Calculated properties

Crystal; Symmetry; Case; Theory; Remark; Result
Ca3Pt4Ga4; I-42m, no. 121; mercury at the gallium position (Hg_{Ga}), 1/12 substitution; r2SCAN; -; DOS near E_F (about ±0.4 eV) 0.338 states/eV per atom
CdZn2BiSb; P3m1, no. 156; 1/1 superlattice; rSCAN; -; DOS near E_F (about ±0.4 eV) 0.280 states/eV per atom
FeCo3Pd; P-1, no. 2; P-1 configuration, 62% heteroatomic pairs; HSE12; -; "DOS near E_F (about ±0.4 eV) 0.230 states/eV per atom; spin polarisation of the electronic states near the Fermi level -16.91 %; maximum local spin moment 3.354 μB"
Ag4In3SbO4S4; I4mm, no. 107; -; vdW-DF-cx; -; DOS near E_F (about ±0.4 eV) 0.282 states/eV per atom
SnGe2; Pmm2, no. 25; bismuth at the tin position (Bi_{Sn}) (site 2 of 4), 1/8 substitution; r2SCAN+SOC; -; DOS near E_F (about ±0.4 eV) 0.197 states/eV per atom
Hf3ZrSe6Te2; P2/m; neutral Hf-on-Te antisite, 24-atom cell; HSE06+D3(BJ); -; DOS near E_F (about ±0.4 eV) 0.324 states/eV per atom
NbRu3; P63/mmc; -; HISS+SOC; -; DOS near E_F (about ±0.4 eV) 0.842 states/eV per atom
Sn3Cu2AgS8; R-3m, no. 166; in the unit cell of Ti3Cu2AgS8; r2SCAN+SOC; -; DOS near E_F (about ±0.4 eV) 0.278 states/eV per atom
Zr7C3N4; C2/m, no. 12; sulfur at the nitrogen position (S_{N}) (site 1 of 2), 1/12 substitution; PBEsol; -; DOS near E_F (about ±0.4 eV) 0.266 states/eV per atom
Sr3Pd2Cd2; Immm, no. 71; -; PBEsol; doubtful: it relaxed to a cell whose proportions differ from the given one's by over 8%; DOS near E_F (about ±0.4 eV) 0.484 states/eV per atom
Y3Ag2Si4; C2/m, no. 12; aluminum at the silicon position (Al_{Si}) (next to 2 Ag and 1 Si), 1/12 substitution; r2SCAN+rVV10+SOC; -; DOS near E_F (about ±0.4 eV) 0.373 states/eV per atom
Rh7Ga; Fm-3m, no. 225; silicon at the gallium position (Si_{Ga}), 1/4 substitution; HSE06; -; DOS near E_F (about ±0.4 eV) 0.651 states/eV per atom
HfRhPtZn; I-4m2; Ga substituting for Pt, 1 in 8; HISS; -; DOS near E_F (about ±0.4 eV) 0.288 states/eV per atom
CaMgY2; P4mm, no. 99; neutral yttrium monovacancy (V_{Y}) (next to 4 Ca and 8 Y), supercell of 32 atoms; HISS; -; DOS near E_F (about ±0.4 eV) 1.038 states/eV per atom
NbW3Co8; P-4m2, no. 115; -; HSE12; -; "DOS near E_F (about ±0.4 eV) 0.321 states/eV per atom; spin polarisation of the electronic states near the Fermi level -9.95 %; maximum local spin moment 2.287 μB"
Nb2MoSe2Te4; P3m1, no. 156; bismuth at the tellurium position (Bi_{Te}) (site 3 of 4), 1/16 substitution; LDA; doubtful: the cells may differ in a second way, such as a distortion that only some of them made, so their differences needn't come from the stated change; DOS near E_F (about ±0.4 eV) 0.624 states/eV per atom
Pt6NbAl8; P-31m; far pair; r2SCAN+SOC; -; DOS near E_F (about ±0.4 eV) 0.291 states/eV per atom
Ir4CuGa3; I4/mmm; neutral Cu-on-Ga antisite (8-fold site), 32-atom cell; PBEsol; -; DOS near E_F (about ±0.4 eV) 0.540 states/eV per atom
TaS2; -; bromine at the sulfur position (Br_{S}) in a sheet, 1/24 substitution; r2SCAN; -; DOS near E_F (about ±0.4 eV) 0.318 states/eV per atom
MgYSn2; P4/mmm, no. 123; neutral magnesium monovacancy (V_{Mg}), supercell of 32 atoms; r2SCAN; -; DOS near E_F (about ±0.4 eV) 0.455 states/eV per atom
L10 VIr; P4/mmm, no. 123; gallium at the iridium position (Ga_{Ir}), 25% Ga substitution; r2SCAN; -; DOS near E_F (about ±0.4 eV) 0.870 states/eV per atom
VMo2AlC2; P63/mmc; -; PBEsol; -; "DOS near E_F (about ±0.4 eV) 0.622 states/eV per atom; shear modulus (VRH average) 141.1 GPa; VRH Young's modulus 354.1 GPa; C11 435.1 GPa; C12 138.8 GPa; C13 152.9 GPa"
Sc3S4; C2/m; -; WC; -; DOS near E_F (about ±0.4 eV) 0.308 states/eV per atom
Mn; Pm-3n; -; MS-B86bl; -; DOS near E_F (about ±0.4 eV) 1.558 states/eV per atom
TaTi3S4Se4; P3m1, no. 156; in the unit cell of TaMo3S4Se4; LDA; -; DOS near E_F (about ±0.4 eV) 0.550 states/eV per atom
LaMn2Si2N; Cmmm, no. 65; under uniaxial strain of +1% in the [100] direction, other dimensions fixed; PBEsol; -; "DOS near E_F (about ±0.4 eV) 0.690 states/eV per atom; maximum local spin moment 1.914 μB; strain energy 1.223 meV/atom; stress along the uniaxial loading direction (positive for tension) 2.901 GPa"
Ir2AgCuAl2; P4mm, no. 99; in the unit cell of Ir2NiCuAl2; PBEsol; -; DOS near E_F (about ±0.4 eV) 0.461 states/eV per atom
Cu9Hg2Ge; P4/mmm, no. 123; -; PBEsol; -; DOS near E_F (about ±0.4 eV) 0.276 states/eV per atom
CsCl-type AuMg; -; -; HSE06; -; "DOS near E_F (about ±0.4 eV) 0.231 states/eV per atom; highest Γ-point phonon frequency of the simulation cell 251.6 cm^-1"
Co2AlSi; Fm-3m, no. 225; treated as non-magnetic; LDA; -; "DOS near E_F (about ±0.4 eV) 0.744 states/eV per atom; energy relative to the ferromagnetically initialized state 14.60 meV per Co atom"
Ta11Cr; Cmmm, no. 65; (001) biaxial strain, ε = +2.4%; PBEsol; -; "DOS near E_F (about ±0.4 eV) 1.271 states/eV per atom; strain energy 14.79 meV/atom; mean in-plane stress σ_∥ (positive = tensile) 5.563 GPa"
L12 Pt3In; -; gold at the platinum position (Au_{Pt}), 1/24 substitution; rMS-RPBEl; -; DOS near E_F (about ±0.4 eV) 0.654 states/eV per atom